Calculated properties

crystal & space group & method & result \\
\hline
monoclinic Rb$_{2}$Pb$_{2}$S$_{3}$ & C2/m & r2SCAN & cell volume V 476.4 Å³; number of atoms in the cell 14 \\
K2AcAlSe4 & P2/m & PBEsol & conventional cell volume 231.2 Å³; number of formula units Z 1 \\